Simulation summary

Sc2O2Se (P-3m1, No. 164) by PET-OMAD-S (machine-learned potential) => lowest optical phonon at the zone centre (negative if imaginary) 149.7 cm⁻¹, mean linear thermal expansion coefficient at 300 K 9.499 10⁻⁶/K, thermal expansion coefficient across the c axis at 300 K 9.238 10⁻⁶/K, thermal expansion coefficient along the c axis at 300 K 10.02 10⁻⁶/K, mean Grüneisen parameter at 300 K 1.560, heat capacity at constant pressure at 300 K 104.75 J/(mol K)
BaSnF6 (R-3) by r²SCAN => isochoric heat capacity (50 K) 46.4 J/(mol K), isochoric heat capacity (100 K) 96.8 J/(mol K), isochoric heat capacity (200 K) 147.2 J/(mol K), isochoric heat capacity (298 K) 170.4 J/(mol K), isochoric heat capacity (600 K) 191.2 J/(mol K), isochoric heat capacity (1000 K) 196.0 J/(mol K)
La21Mn8Si7C12 (Fm-3m) by r²SCAN => energy above hull 0.0 meV/atom, cohesive energy 5.28 eV/atom, states at Fermi level 0.45 per eV per atom, unenhanced Sommerfeld coefficient 50.9 mJ/(mol K²), density 5.79 g/cm³
Cs2KThAt6 (P4/mmm) by r2SCAN+rVV10 => energy above hull 170 meV/atom, states at Fermi level 0.55 per eV per atom, unenhanced Sommerfeld coefficient 12.9 mJ/(mol K²), density 5.41 g/cm³, formation energy with spin-orbit coupling -1.108 eV/atom